{"compound": "Zn2Ga8Al3", "space_group": "Cmmm", "method": "DFT-r2SCAN", "CIE 1976 lightness": 94, "colour parameter a*": 0.00, "b*": 1, "chroma in the CIE L*a*b* colour space": 1}
{"compound": "Pd2Zn3", "space_group": "R-3m", "method": "DFT-r2SCAN", "CIE 1976 lightness": 85, "colour parameter a*": -1, "b*": 14, "chroma in the CIE L*a*b* colour space": 14}
{"compound": "CaAg3", "space_group": "Pmmn", "method": "DFT-r2SCAN", "CIE 1976 lightness": 92, "colour parameter a*": -1, "b*": 6, "chroma in the CIE L*a*b* colour space": 6}
{"compound": "Zr2RhGe2", "space_group": "C2/m", "method": "DFT-r2SCAN", "CIE 1976 lightness": 77, "colour parameter a*": 0.00, "b*": 5, "chroma in the CIE L*a*b* colour space": 5}
{"compound": "IrCuGa", "space_group": "P-6m2", "method": "DFT-r2SCAN", "CIE 1976 lightness": 77, "colour parameter a*": 0.00, "b*": 7, "chroma in the CIE L*a*b* colour space": 7}
{"compound": "ZnNb2Se4", "space_group": "C2/m", "method": "DFT-r2SCAN", "CIE 1976 lightness": 65, "colour parameter a*": 1, "b*": -7, "chroma in the CIE L*a*b* colour space": 7}
{"compound": "YHf3Pd12", "space_group": "P4/mmm", "method": "DFT-r2SCAN", "CIE 1976 lightness": 82, "colour parameter a*": -2, "b*": -3, "chroma in the CIE L*a*b* colour space": 4}
{"compound": "Ca2PdCu4Ge3", "space_group": "P-4m2", "method": "DFT-r2SCAN", "CIE 1976 lightness": 80, "colour parameter a*": 5, "b*": 10, "chroma in the CIE L*a*b* colour space": 11}
{"compound": "AgZn6Ga", "space_group": "Amm2", "method": "DFT-r2SCAN", "CIE 1976 lightness": 95, "colour parameter a*": -1, "b*": 9, "chroma in the CIE L*a*b* colour space": 9}
{"compound": "RbCu4P2", "space_group": "R-3m", "method": "DFT-r2SCAN", "CIE 1976 lightness": 68, "colour parameter a*": -2, "b*": -3, "chroma in the CIE L*a*b* colour space": 4}
{"compound": "TaNb6Mo", "space_group": "Cmmm", "method": "DFT-r2SCAN", "CIE 1976 lightness": 80, "colour parameter a*": 1, "b*": -1, "chroma in the CIE L*a*b* colour space": 1}
{"compound": "CoNi", "space_group": "R-3m", "method": "DFT-r2SCAN", "CIE 1976 lightness": 84, "colour parameter a*": 1, "b*": 0.00, "chroma in the CIE L*a*b* colour space": 1}